Calculated properties

monoclinic Sc$_3$Pd$_2$Zn$_7$ (space group #12) / HSEsol / density of states within about 0.4 eV of the Fermi level 0.531 states/eV per atom
tetragonal Sc$_4$Au$_6$CuPd (space group #107) / LDA / density of states within about 0.4 eV of the Fermi level 0.398 states/eV per atom
monoclinic MnGeSe$_4$ (space group #10), spins alternating (001) planes / rev-vdW-DF2 / density of states within about 0.4 eV of the Fermi level 0.443 states/eV per atom / largest spin moment on one atom 2.662 μB / energy relative to the ferromagnetic start 11.67 meV per Mn atom
Sc2W2BC2 (space group P1) / HSE03 / density of states within about 0.4 eV of the Fermi level 0.351 states/eV per atom
trigonal La$_9$In$_3$C$_2$ (space group #164) / HSE12s / density of states within about 0.4 eV of the Fermi level 0.635 states/eV per atom
triclinic TaMo$_4$Se$_{10}$ (space group #1) / MS1 / density of states within about 0.4 eV of the Fermi level 0.336 states/eV per atom
trigonal PtAgBi$_2$ (space group #164), Sb$_\text{Bi}$, 1 in 18 / HSE12s / density of states within about 0.4 eV of the Fermi level 0.306 states/eV per atom
TiCoNi2Al4 (space group P4/mmm), neutral Co-on-Al antisite, 32-atom cell / HSEsol / density of states within about 0.4 eV of the Fermi level 0.342 states/eV per atom
Y5Zn (space group P4/mmm) / r²SCAN / density of states within about 0.4 eV of the Fermi level 1.335 states/eV per atom
rhombohedral HfTiNiW$_3$ (space group #160) / MS1 / density of states within about 0.4 eV of the Fermi level 1.016 states/eV per atom / energy of mixing from HfTiNi4 and HfTiW4 in the F-43m structure 124.6 meV/atom
tetragonal Cu$_8$Sb (space group #139), neutral B$_\text{i}$, 27-atom cell / PBEsol / density of states within about 0.4 eV of the Fermi level 0.309 states/eV per atom
tetragonal ZrTaCoSi$_2$ (space group #119) / PBEsol / density of states within about 0.4 eV of the Fermi level 0.789 states/eV per atom / spin polarisation near the Fermi level 0.40 % / largest spin moment on one atom 1.067 μB
LaAuBi2 (space group P4/nmm), Lu substituting for La, 1 in 8 / HSE06 / density of states within about 0.4 eV of the Fermi level 0.309 states/eV per atom
tetragonal Hf$_2$CoAl$_8$ (space group #123) / PBEsol / density of states within about 0.4 eV of the Fermi level 0.374 states/eV per atom
B27-titanium monoboride / MS1 / density of states within about 0.4 eV of the Fermi level 0.495 states/eV per atom
tetragonal Zr$_4$CoNi (space group #97) / r²SCAN / density of states within about 0.4 eV of the Fermi level 1.126 states/eV per atom